| Formula | Space group | Functional | Result |
|---|---|---|---|
| Pb2Sb2Te5 | P-3m1 | r2SCAN+rVV10 | depth of the monolayer conduction band minimum below the vacuum level 4.26 eV; vertical distance between the top and bottom atoms of a layer 14.98 Å; monolayer strain on release from the crystal -0.4 %; basal spacing of the crystal 17.82 Å; shortest interatomic distance between layers 3.84 Å |
| Sb2S6O21 | P-1, no. 2 | r2SCAN+rVV10 | depth of the monolayer conduction band minimum below the vacuum level 4.16 eV; vertical distance between the top and bottom atoms of a layer 13.25 Å; basal spacing of the crystal 12.10 Å; shortest interatomic distance between layers 2.90 Å |